Calculated properties

According to r²SCAN, rhombohedral Au3 Ca4 Sn1 (R-3m) has a conventional cell volume (hexagonal axes) of 591.4 Å³ and a number of atoms in the cell of 24.
According to OFR2, tetragonal Hf1 Mg2 Sc2 (I4/mmm) has a unit cell volume of 226.1 Å³ and a number of formula units Z of 2.
According to r²SCAN, cubic B6 Ni20 Zn3 (Fm-3m) has a unit-cell volume (116 atoms) of 1122 Å³.
According to rSCAN, rhombohedral Cu1 Sr1 (R-3m) has a unit-cell volume (hexagonal axes) of 377.9 Å³ and a number of formula units Z of 6.
According to BEEF-vdW, CaPAs (P21/m) has a conventional cell volume (Z = 2) of 135.5 Å³.
At the r²SCAN level, rhombohedral Bi2 Sr1 Te4 (R-3m) shows a unit-cell volume (hexagonal axes, 21 atoms) of 776.2 Å³.
According to PET-MAD-S 1.6+D3(BJ) (machine-learned potential), orthorhombic ordered Hg0.25Cd0.75S0.5Se0.5 (Pmm2) has a conventional cell volume (8 atoms) of 214.6 Å³.
According to r²SCAN+D3(BJ)-ATM, orthorhombic K1 Rb1 Sn1 Te4 Zn1 (I222) has a conventional cell volume (16 atoms) of 542.9 Å³.
At the r²SCAN level, rhombohedral O6 Rb1 W2 (R3m) shows a unit cell volume (hexagonal axes) of 822.4 Å³ and a number of atoms in the cell of 54.
According to PBEsol, tetragonal Al1 Ga2 Sb3 (I-4m2) has a volume of the conventional unit cell of 345.9 Å³ and a number of atoms in the cell of 12.
At the PBEsol level, hexagonal As1 Ru1 Ti1 (P-62m) shows a unit-cell volume of 131.8 Å³ and a number of formula units Z of 3.
At the LDA level, trigonal Er1 Hg3 Mg2 (P-3m1) shows a volume of the conventional unit cell of 122.9 Å³ and a number of atoms in the cell of 6.
At the r²SCAN level, CdHgSeTe (P3m1) shows a unit-cell volume (4 atoms) of 128.8 Å³ and a volume per atom of 32.20 Å³.
According to r²SCAN, orthorhombic As1 Pd1 Tb1 (Pnma) has a volume of the conventional unit cell (12 atoms) of 231.5 Å³ and a volume per atom of 19.29 Å³.
At the PBEsol level, rhombohedral Ir5 Mo1 Pt3 (R-3m) shows a cell volume (hexagonal axes, 108 atoms) of 1562 Å³.
At the HSE06 level, diamond cubic lead shows a unit cell volume (8 atoms) of 333.9 Å³.
According to WC, SrNi2Cu3 (P6/mmm) has a unit cell volume (Z = 1) of 88.40 Å³.
According to r²SCAN+D3(BJ), 1T-hafnium diselenide has a volume of the unit cell (Z = 1) of 75.25 Å³.
According to r²SCAN+U, LiCoCr4O8 (F-43m) has a volume of the unit cell (Z = 4) of 566.7 Å³.
According to r²SCAN, Mg2NI (P21/c) has a unit cell volume (Z = 4) of 366.4 Å³.
According to HSE06+D3(BJ), monoclinic Al1 Ga1 In2 S1 Se3 (Pm) has a volume of the conventional unit cell of 199.1 Å³ and a number of formula units Z of 1.
At the r²SCAN+rVV10 level, orthorhombic Ac2 S3 Sr1 Te3 (Pmmn) shows a unit cell volume (Z = 2) of 519.3 Å³ and a volume per atom of 28.85 Å³.
At the PBEsol level, Li2Ga2S2TeSe (P1) shows a unit cell volume of 181.3 Å³, a number of formula units Z of 1 and a volume per atom of 22.66 Å³.
At the PBEsol level, ZrTa2TiSi2 (Cm) shows a volume of the conventional unit cell of 195.7 Å³ and a number of formula units Z of 2.
At the PBE level, bct tin (I4/mmm) shows a unit cell volume of 56.71 Å³, a number of atoms in the cell of 2 and a volume per atom of 28.36 Å³.
At the r²SCAN+D3(BJ) level, Hf2GeS4Se2 (Cm) shows a cell volume V of 419.5 Å³, a number of atoms in the cell of 18 and a volume per atom of 23.30 Å³.
At the PET-OMAD-S (machine-learned potential) level, BaK2SnS2Se2 (C2) shows a volume of the unit cell of 530.3 Å³, a number of formula units Z of 2 and a volume per atom of 33.14 Å³.
At the Stillinger-Weber (force field) level, trigonal Hg2 S3 Se1 Zn2 (P3m1) shows a unit cell volume of 185.0 Å³, a number of formula units Z of 1 and a volume per atom of 23.13 Å³.
According to r²SCAN+rVV10, trigonal Co2 Ta2 Te4 Zr1 (P-3m1) has a unit cell volume of 225.2 Å³ and a number of atoms in the cell of 9.
At the PBEsol level, trigonal As4 Ca1 Zn5 (P-3m1) shows a unit cell volume (10 atoms) of 192.1 Å³.
According to r²SCAN+rVV10, orthorhombic Pd3 Si1 Y4 (Pmm2) has a unit cell volume (Z = 1) of 178.0 Å³ and a volume per atom of 22.25 Å³.
According to MACE-MPA-0 (machine-learned potential), tetragonal Ge2 O6 Ti1 Zr1 (I4mm) has a unit cell volume of 283.4 Å³ and a number of formula units Z of 2.